DFT results

formula & symmetry & method & largest principal plasma frequency [eV] \\
\hline
BaIn$_{2}$Bi & Cmcm & r2SCAN+rVV10 & 5.78 \\